Calculated properties

V2MnCoSb2 (R3m) by PBE+U => cell volume (hexagonal axes) 296.7 Å³, number of formula units Z 3, volume per atom 16.48 Å³
In3Te2S (P-3m1, #164) by SevenNet-l3i5 (machine-learned potential) => cell volume (Z = 1) 168.2 Å³, volume per atom 28.04 Å³
Cd2SSe (P3m1, #156) by GGA-PBEsol => cell volume 105.1 Å³, number of formula units Z 1
Pt2Ni2AgRu3 (I4mm, #107) by GGA-PBEsol => cell volume (16 atoms) 214.7 Å³